| formula | symmetry | case | measured | theory | remark | result |
|---|---|---|---|---|---|---|
| Ag3PSe4 | Pmn21 | - | - | r2SCAN meta-GGA | - | hole mass along the a-axis 0.58 mₑ; c-axis hole effective mass 1.3 mₑ; hole effective mass along b 6.3 mₑ |
| In impurity on the Ga site at the Au(001)/GaAs(001) interface | - | impurity sheet density 1.56×10¹⁴ cm⁻² | - | HSE06 hybrid DFT | an idealized interface; the same calculation in r2SCAN failed its lab check on Si and Ge | segregation energy from bulk GaAs -0.31 eV |
| Li2CdGeBr6 | R3, rhombohedral | - | - | r2SCAN+rVV10 | - | main component Vzz of the EFG tensor at Cd 0.94 ×10²¹ V/m²; cadmium electric field gradient (EFG) asymmetry parameter 0.00; main component Vzz of the EFG tensor at Ge 0.41 ×10²¹ V/m²; germanium electric field gradient (EFG) asymmetry parameter 0.00; magnitude of e²qQ/h at the Ge site 1.93 MHz; position of the highest-frequency peak in the germanium NQR spectrum 0.321 MHz |
| AgZnVO4 | I-4, tetragonal | - | - | r2SCAN meta-GGA | signs depend on the cell's orientation | second-harmonic generation coefficient d14 -7.41 pm/V; second-harmonic generation coefficient d31 4.13 pm/V |
| HfZr5Al3 | P6_3/mcm, hexagonal | - | - | r2SCAN meta-GGA | - | density of states at the Fermi level with spin-orbit coupling 0.80 per eV per atom; cohesive energy with SOC 5.35 eV per atom |
| K5MnH8 | Cmmm, orthorhombic | - | - | r2SCAN meta-GGA | - | K 3p orbital occupancy per atom 6.0; K 3p-band center vs. VBM (occupied states) -15.43 eV; Mn 3d orbital occupancy per atom 5.7; Mn 3d-band center vs. VBM (occupied states) -2.50 eV; H 1s orbital occupancy per atom 1.5; H 1s-band center vs. VBM (occupied states) -3.42 eV |
| Ag2ZnGeSe4 | I-4 | Sb on Ge's site | - | r2SCAN with HSE06 band edges | - | emission bandwidth at 300 K for hole capture by a center of charge 0 0.28 eV |
| Tl2O3 | Ia-3 | - | band gap 1.6 eV (avicennite) | HSEsol | - | calculated bandgap energy 0.33 eV |
| orthorhombic SmBCO | - | - | - | r2SCAN meta-GGA | - | N_5d(EF) of Ba in states/(eV·Ba atom) 0.015; N_5d(EF) of Sm in states/(eV·Sm atom) 0.009; N_3d(EF) of Cu in states/(eV·Cu atom) 0.32; N_2p(EF) of O in states/(eV·O atom) 0.22 |
| Na3AsS3 | P213 | Mg on Na's site, site 4a at 0.82 0.82 0.82, in the growth that favours it most | - | r2SCAN with HSE06 band edges | further charges may be stable | E_form at the VBM (q = +1) -0.76 eV; E_form at the VBM (q = 0) 1.74 eV; E_form at the VBM (q = -1) 3.95 eV |
| Co3Ga2Ge2 | Immm, orthorhombic | (011) surface, Ga termination above Co | - | r2SCAN meta-GGA | - | work function Φ 4.67 eV |
| ZnSc3N2 | P6_3/mmc, hexagonal | - | - | r2SCAN meta-GGA | - | mass per unit volume 4.42 g cm⁻³; decomposition energy ΔEd (compound minus competing phases) 97 meV atom⁻¹; cohesive energy (E_coh) 5.35 eV per atom; N(EF) 0.50 per eV per atom |